First-principles data

When CdAsP (space group Pna2$_{1}$, no. 33) (temperature: 300) is calculated with r2SCAN meta-GGA, the c-axis lattice thermal conductivity at 300 K from the Boltzmann transport equation with r2SCAN is 6.52 W/m·K.
When zircon-type lanthanum vanadate (temperature: 300) is calculated with r2SCAN meta-GGA, the c-axis lattice thermal conductivity at 300 K from the Boltzmann transport equation with r2SCAN is 10.08 W/m·K.
We ran r2SCAN meta-GGA on MgZrO3 (space group R-3) (temperature: 300) and found that its c-axis lattice thermal conductivity at 300 K from the Boltzmann transport equation with r2SCAN is 9.28 W/m·K.
We ran r2SCAN+rVV10 on Ag$_{2}$ZnSiTe$_{4}$ (space group I$\bar{4}$, no. 82) (temperature: 300) and found that its c-axis lattice thermal conductivity at 300 K from the Boltzmann transport equation with r2SCAN is 0.99 W/m·K.